Calculated properties

According to r2SCAN with HSE06 band edges, the Mg$_{Sc}$ defect in ScNbO$_{4}$ in No. 30 has a unpaired electrons (charge +2) of 1, a unpaired electrons (charge +1) of 0.00, a unpaired electrons (charge 0) of 1 and a unpaired electrons (charge -1) of 0.00.
At the r2SCAN with HSE06 band edges level, the Cu$_{Sn}$ defect in BaCu$_{2}$SnS$_{4}$ in No. 152 shows a unpaired electrons (charge 0) of 1 and a unpaired electrons (charge -2) of 1.
At the r2SCAN with HSE06 band edges level, the Ti$_{Nb}$ defect in columbite MgNb$_{2}$O$_{6}$ shows a unpaired electrons (charge +3) of 0.00, a unpaired electrons (charge +2) of 1, a unpaired electrons (charge +1) of 0.00 and a unpaired electrons (charge -1) of 0.00.
At the r2SCAN with HSE06 band edges level, Li on Sr's site in SrSnTeO6 in P312 (remark: further charges may be stable) shows a unpaired electrons (charge 0) of 1 and a unpaired electrons (charge -1) of 0.00.